Calculated properties

We ran r2SCAN+rVV10 on orthorhombic Ac$_{4}$GaN$_{5}$ in Cmc2$_{1}$ and found that its net magnetic moment is 0.00 μB per formula unit.